Simulation summary

Compound; Symmetry; Method; Result
ScZrZn2; Fm-3m, cubic; r2SCAN+SOC; volume of the conventional unit cell (16 atoms) 293.8 Å³
TaNb3Ru5Co; Cm, monoclinic; r²SCAN; "unit-cell volume 300.7 Å³; number of formula units Z 2"
InSb2S4I; C2/m, monoclinic; r2SCAN+rVV10; volume of the unit cell (Z = 4) 837.4 Å³
Ba2MnTcO6; P6_3/mmc, hexagonal; r2SCAN+U; "cell volume (40 atoms) 516.4 Å³; volume per atom 12.91 Å³"
NaLaFe6Pd2Sb24; R-3, rhombohedral; GGA-PBEsol; "unit cell volume (hexagonal axes) 2279 Å³; number of formula units Z 3; volume per atom 22.34 Å³"
GaAl2As2Sb; Cm, monoclinic; GGA-PBEsol; cell volume V (12 atoms) 296.7 Å³
Pt2PbSn; P-6m2, hexagonal; r²SCAN; unit cell volume (Z = 1) 85.00 Å³
BaBe2CdH8; P-3m1, trigonal; r²SCAN; volume of the conventional unit cell (12 atoms) 150.6 Å³